Calculated properties

Task: estimate the r2SCAN+U+rVV10 result for RbNiAsBr6 [P312].
Answer: spontaneous magnetization 0.079 T

Task: estimate the r2SCAN result for N$_3$Sc$_2$Y [No. 164] (T = 600 K).
Answer: frequency at 50% cumulative lattice thermal conductivity for 100 nm grains 157 cm⁻¹ and frequency at 90% cumulative lattice thermal conductivity for 100 nm grains 395 cm⁻¹

Q: What does r2SCAN+rVV10 and r2SCAN give for C$_6$H$_4$MoN$_6$O$_8$Zn$_2$ [No. 121]?
A: The strongest IR peak position is 913 cm⁻¹, the band strength A of the most intense IR absorption is 2043 km/mol, the total IR intensity is 8276 km/mol and the largest ω$_{LO}$ among the polar modes is 3244 cm⁻¹.

Q: What does r2SCAN with HSE06 band edges give for antisite As on the Si sublattice (As$_{Si}$) in AsCdPSi [No. 24] (growth conditions giving the lowest defect formation energy)?
A: The defect formation energy at mid-gap is 1.14 eV.

Task: estimate the r2SCAN with spin–orbit coupling result for electrons in the conduction band of C$_4$N$_4$NiZn [No. 132].
Answer: maximum power factor divided by relaxation time at 300 K 8.8 ×10¹⁰ W/(m K² s), maximum power factor divided by relaxation time at 600 K 14 ×10¹⁰ W/(m K² s) and maximum power factor divided by relaxation time at 900 K 14 ×10¹⁰ W/(m K² s)

Task: estimate the r2SCAN result for As$_4$Hf$_3$Ni$_2$Pd$_2$ [No. 6].
Answer: cell volume per atom 17 Å^3/atom

Q: What does r2SCAN give for Ni7Ir3 [C2/m]?
A: The E$_{form}$ is 0.0 eV/atom.

Task: estimate the r2SCAN shifted to the HSE06 gap result for GeNa [No. 15].
Answer: index of refraction along b at a wavelength of 589 nm 4.09, RI at 589 nm (59° from the c axis) 4.31 and index of refraction at 589 nm along a principal axis tilted 31° from a 5.02